formula; space group; system; functional; result
ZnRh4Mn3; Pmmm, #47; -; r2SCAN; "hull distance 3 meV per atom; cohesive energy per atom 4.55 eV/atom; electronic density of states at the Fermi level N(EF) 0.76 per eV per atom; bare linear specific-heat coefficient γb 14.40 mJ/(mol K²); ρ_calc 9.70 g/cm3"
NiHfSb; Pmma, #51; -; PBEsol+DMFT; linear specific heat coefficient γ 4.410 mJ/(mol K²)
Mg2BaO3; Immm, #71; -; first-order quasi-harmonic phonons in HSE06 (with r2SCAN's k-mesh correction); "Reuss bulk modulus BR at 300 K (HSE06) 109.3 GPa; mean linear thermal expansion coefficient from 300 to 1000 K calculated with HSE06 13.62 ppm/°C; αL (directional avg., 300 K, HSE06) 11.9 ppm/°C; mode-averaged Gruneisen parameter ⟨γ⟩ from HSE06 at T = 300 K 1.60; specific heat at constant pressure at 300 K calculated with HSE06 123.0 J/(mol K); rate of pressure rise with temperature at constant volume (HSE06, 300 K) 4.01 MPa/K"
Hf4ZnN3; P63/mmc, #194; -; r2SCAN; "hull distance 62 meV per atom; cohesive energy per atom 6.63 eV/atom; electronic density of states at the Fermi level N(EF) 0.32 per eV per atom; bare linear specific-heat coefficient γb 6.08 mJ/(mol K²); ρ_calc 12.61 g/cm3; SOC-corrected formation energy -1.462 eV/atom"
ordered Sn0.5Si0.5HfO4; C2/m, #12; -; PET-OMAD-S (machine-learned potential); "lowest zone-center optical phonon frequency (negative if imaginary) 65.69 cm^-1; direction-averaged CLTE at 300 K 5.556 ppm/°C; Grüneisen coefficient at a temperature of 300 K 1.283; isobaric heat capacity Cp at T = 300 K 111.00 J/(mol K); S at 298.15 K 103.98 J/(mol K)"
La2Ag3ZnAl4; P-4m2; -; r2SCAN; "hull distance 26 meV per atom; cohesive energy per atom 3.63 eV/atom; electronic density of states at the Fermi level N(EF) 0.50 per eV per atom; bare linear specific-heat coefficient γb 11.8 mJ/(mol K²); ρ_calc 6.11 g/cm3"
Cr2MoRu; R-3m; on the lattice of Cr2MoFe; PBEsol+DMFT; linear specific heat coefficient γ 17.564 mJ/(mol K²)
Al3Ta3Ti; P-6m2, #187; -; r2SCAN, quasi-harmonic to first order, at constant pressure, with the electrons' part, if any; heat capacity at constant pressure at 300 K (r2SCAN) 162.4 J/(mol K)
FeScBC; P4/nmm, #129; -; PBEsol+DMFT; linear specific heat coefficient γ 21.960 mJ/(mol K²)
BaPd2Zn2; I4/mmm; -; r2SCAN+rVV10, harmonic; "first phonon band gap edge ratio from r2SCAN (upper/lower, 1 when there is no gap) 1; E_ZPE (r2SCAN) 21.0 meV per atom; phonon entropy at 298 K calculated with r2SCAN 215.5 J/(mol K)"
Ni2HfMg; Cmmm, #65; -; PBEsol+DMFT; linear specific heat coefficient γ 6.936 mJ/(mol K²)
Zn6Au5Ag; Cmmm, #65; -; r2SCAN; "hull distance 8 meV per atom; cohesive energy per atom 2.60 eV/atom; electronic density of states at the Fermi level N(EF) 0.23 per eV per atom; bare linear specific-heat coefficient γb 6.4 mJ/(mol K²); ρ_calc 13.16 g/cm3; SOC-corrected formation energy -0.206 eV/atom"
ThMoSi2; Pnma; -; r2SCAN, harmonic; "first phonon band gap edge ratio from r2SCAN (upper/lower, 1 when there is no gap) 1.21; E_ZPE (r2SCAN) 41.4 meV per atom; phonon entropy at 298 K calculated with r2SCAN 114.8 J/(mol K)"
Rh4BaP2; P42/mnm, #136; -; r2SCAN; "hull distance 177 meV per atom; cohesive energy per atom 5.04 eV/atom; electronic density of states at the Fermi level N(EF) 0.56 per eV per atom; bare linear specific-heat coefficient γb 9.24 mJ/(mol K²); ρ_calc 8.87 g/cm3"
GaZn3Sr; I4mm, #107; -; r2SCAN; "hull distance 22 meV per atom; cohesive energy per atom 2.14 eV/atom; electronic density of states at the Fermi level N(EF) 0.42 per eV per atom; bare linear specific-heat coefficient γb 4.95 mJ/(mol K²); ρ_calc 5.85 g/cm3"
Ba4SnTe5; I4; -; r2SCAN+rVV10; "heat capacity at constant volume (50 K) 162 J/(mol K); heat capacity at constant volume (100 K) 221 J/(mol K); heat capacity at constant volume (200 K) 242 J/(mol K); heat capacity at constant volume (298 K) 246 J/(mol K); heat capacity at constant volume (600 K) 249 J/(mol K); heat capacity at constant volume (1000 K) 249 J/(mol K)"